MgMoO4 in Cmcm, electrons by HSE06 with spin–orbit coupling (remark: The electrons are so heavy that they may hop rather than move in bands, which the calculation assumes) -> maximum S²σ/τ at 300 K 26 ×10¹⁰ W/(m K² s), maximum S²σ/τ at 600 K 29 ×10¹⁰ W/(m K² s), maximum S²σ/τ at 900 K 26 ×10¹⁰ W/(m K² s)
copper iron scandium oxide (CuFeSc2O6) in #12 by r2SCAN+U -> mass density 4.64 g/cm^3, energy above the convex hull of competing phases 11 meV atom⁻¹